Simulation summary

compound & symmetry & system & method & computed band gap [eV] \\
\hline
monoclinic O₆ScSr₂Ti & C2/m & - & HSE06 & 0.00 \\
orthorhombic AgCs₂TaTe₄ & Fddd & - & HSE06 & 2.21 \\
tetragonal Ag₂Zr & I4/mmm & at the lattice parameters of YAg₂ & PBEsol & 0.00 \\
orthorhombic CdS₃SbTl & Pmn2₁ & - & HSE06 & 2.38 \\
tetragonal Fe₇Sn & I4/mmm & under uniaxial strain of -2% in the [001] direction & PBEsol & 0.00 \\
hexagonal zirconium dibromide & P6₃/mmc & - & HSE06+D3 & 1.01 \\
cubic ordered CsIn₀.₅Ga₀.₅F₃ & Fm3̄m & - & HSE06 & 4.83 \\
monoclinic AgBi₃O₆ & P2/m & - & HSEsol & 1.54 \\